Simulation summary

Within r2SCAN+rVV10, AsTeSe$_3$ in P2$_1$/m is found to have a mean imaginary dielectric constant ε₂ due to interband transitions at wavelengths of 800 to 2500 nm of 19.